Computed values

* Hf2SiO (space group P63/mmc): DFT-PBEsol cell volume 114.2 Å³, number of atoms in the cell 8
* monoclinic LiYI3 (space group P21/m): r2SCAN+rVV10 conventional cell volume (10 atoms) 343.3 Å³
* hexagonal LaCu2 (space group P6/mmm): SCAN unit cell volume (3 atoms) 61.14 Å³, volume per atom 20.38 Å³
* B11 TiAg (space group P4/nmm): DFT (LDA) unit cell volume (4 atoms) 64.14 Å³, volume per atom 16.03 Å³
* trigonal In5GaP5As (space group P3m1): DFT-PBEsol cell volume V 299.3 Å³, number of formula units Z 1
* monoclinic Rb4Hg3Sn3F18 (space group C2/m): r2SCAN+rVV10 unit cell volume 955.4 Å³, number of formula units Z 2, volume per atom 17.06 Å³
* MoAlB MAB phase (space group Cmcm): optPBE-vdW volume of the unit cell (12 atoms) 141.8 Å³
* trigonal MgZn2Te3 (space group P3m1): DFT-r2SCAN conventional cell volume 181.5 Å³, number of atoms in the cell 6, volume per atom 30.25 Å³